compound	space group	method	result
tetragonal strontium iron platinum oxide (Sr2FePtO6)	P4mm	r²SCAN+U	crystallographic density Dx 7.09 g/cm3; electronic density of states at the Fermi level N(EF) 0.307 per eV per atom
rhombohedral lanthanum rhenium hydride (LaReH9)	R3m	a learned potential, which relaxed it where DFT didn't	average atomic volume at the MLIP-relaxed geometry 9.36 Å3/atom; energy of formation from structural optimisation using only a machine-learning force field -0.104 eV atom⁻¹; distance to the convex hull for the structure optimised solely with a machine-learnt potential 135 meV atom⁻¹
trigonal scandium nitride (Sc2N)	P-3m1	DFT (r2SCAN)	largest local moment 0.19 μ_B; volume magnetization μ0M 0.00 T; spin polarization ratio at the Fermi energy (absolute value) 0.0 %; lowest energy among non-FM spin configurations, referenced to FM -32 meV per magnetic atom
tetragonal magnesium zinc beryllium sulfide (Mg2ZnBeS4)	I-4	DFT (r2SCAN)	formation energy -1.34 eV atom⁻¹
cubic lithium iron fluoride (Li4FeF7)	F-43m	r²SCAN+U	volume per atom 11.8 Å3/atom
orthorhombic barium rhodium hydride (BaRhH2)	Cmcm	r²SCAN+rVV10, from the Fermi surface	mean intraband plasma frequency 3.15 eV
rhombohedral Lu-Fe-Al compound Lu2Fe15Al2	R-3m	DFT (PBE)	largest local moment 2.13 μ_B; volume magnetization μ0M 1.28 T; spin polarization ratio at the Fermi energy (absolute value) 24 %; lowest energy among non-FM spin configurations, referenced to FM 46 meV per magnetic atom
rhombohedral KPS3	R3c	r²SCAN+rVV10	magnetic moment 0.00 μB per atom
CaIn5Sn2	P4/mmm	DFT (r2SCAN)	magnetic moment 0.00 μB per atom
LiSi4C2N3	C2221	DFT (r2SCAN)	formation energy -0.81 eV atom⁻¹
Sc2InYN4	R-3m	DFT (PBEsol)	formation energy -1.44 eV atom⁻¹
cubic Fe-Co-Cu compound Fe3Co4Cu	Im-3m	DFT (r2SCAN)	largest local moment 3.04 μ_B; volume magnetization μ0M 2.06 T; spin polarization ratio at the Fermi energy (absolute value) 31 %; lowest energy among non-FM spin configurations, referenced to FM 223 meV per magnetic atom